Simulation summary

Formula, Space group, System, Functional, Result
tetragonal intermetallic K14Cu30Au15, "P4/mmm, No. 123", "wavelength: 633, thickness: 10", r2SCAN, lowest plasma energy Ep over electric-field directions 0.71 eV; second-highest principal plasma energy divided by the highest 1; photon-energy span of the optically clear window above the lowest-lying plasmon mode 0.00 eV; optical reflectance for 633 nm light 28 %; plasmonic quality factor −ε1/ε2 at 633 nm 0.00; CIELAB lightness 62
monoclinic Mg13Ti5O12N6, "C2/m, No. 12", -, r2SCAN, lowest plasma energy Ep over electric-field directions 0.00 eV; second-highest principal plasma energy divided by the highest 0.82; solar-weighted absorptance of a planar surface 62 %; plasmonic quality factor −ε1/ε2 at 555 nm 0.02; optical reflectance for 555 nm light 22 %